First-principles data

Calculations on Ta3O7F (space group Cmmm) with DFT-r2SCAN yield an electrons per atom (filled shells, Ta 5d) of 2.3, a band centre from the valence band top (filled shells, Ta 5d) of -4.02 eV, an electrons per atom (filled shells, O 2p) of 4.9, a band centre from the valence band top (filled shells, O 2p) of -2.56 eV, an electrons per atom (filled shells, F 2p) of 5.5 and a band centre from the valence band top (filled shells, F 2p) of -6.64 eV. Calculations on SnTa₃Te₆ (space group P6₃/mcm, no. 193) with r2SCAN+rVV10 yield a formation energy of -0.32 eV per atom. Calculations on CaO₂(001)/SrO₂(001) with r2SCAN+rVV10 with HSE06 band edges yield a valence offset (film less substrate) of -0.29 eV. With DFT-r2SCAN, we obtain for HgS₂Zn (space group Pna2₁, no. 33) a rms displacement along one axis at 298 K (Hg) of 0.155 Å, a rms displacement along one axis at 298 K (Zn) of 0.117 Å and a rms displacement along one axis at 298 K (S) of 0.110 Å. Calculations on Ba4SrO5 (space group I4/m) with DFT-PBEsol yield a hole mass (harmonic mean over directions) of 0.943 m_e, a shear modulus (Hill average) of 39.82 GPa, a Young's modulus (Hill average) of 102.3 GPa, an elastic constant C11 of 136.1 GPa and an elastic constant C12 of 52.55 GPa. Calculations on a neutral Cu-on-Sc antisite in Mg2ScCu (space group P4mm) (32-atom cell, from the pure elements) with DFT-r2SCAN yield a formation energy of 1.12 eV. Calculations on I substituting for Br in a sheet of C3NH5Br (1 in 4) with DFT-r2SCAN (remark: doubtful) yield an electron affinity of 2.95 eV. With DFT-r2SCAN, we obtain for O₃SrTh (space group Pnma, no. 62) a volume of 17.0 Å³ per atom. With DFT-HSE06, we obtain for B₂Cs₃O₆Y (space group P3̄m1, no. 164) a calculated least direct gap of 4.35 eV and a calculated band gap with spin-orbit coupling of 4.36 eV. With DFT-r2SCAN, we obtain for Er on 6H-SiC(000-1) an interface energy of 0.91 J/m². With DFT-r2SCAN, we obtain for Ti5Zn (space group P-62m) a field gradient Vzz (Zn) of 0.10 ×10²¹ V/m², a field gradient's asymmetry (Zn) of 0.00, a quadrupole coupling size (Zn) of 0.296 MHz and a highest NQR line (Zn) of 0.089 MHz. Calculations on Ca₂Pd₂Si (space group Fdd2, no. 43) with DFT-r2SCAN yield a width of hyperbolic range of 0.00 eV and a mean interband ε2 from 800 to 2500 nm of 38.